DFT-LDA gives Au2 Mn1 in I4/mmm, no. 139 an E<sub>f</sub> of 0.08 eV per atom.

r²SCAN predicts that Fe1 Ir4 P3 Y2 in P-4m2, no. 115 has an E<sub>f</sub> of -1.02 eV per atom.

r2SCAN+rVV10 predicts that O4 S1 Te1 in C2/c, no. 15 has an E<sub>f</sub> of -1.03 eV per atom.

r²SCAN predicts that Cu3 O12 Ru4 in Im-3, no. 204 has an E<sub>f</sub> of -1.02 eV per atom.